Calculated properties

[DFT-LDA] TaVC2 [Pmmn] (remark: doubtful: it includes the strain energy of another functional's geometry): formation enthalpy = -0.54 eV per atom
[EV93] NiPbCl6 [R-3]: effective mass of electrons = 0.85 mₑ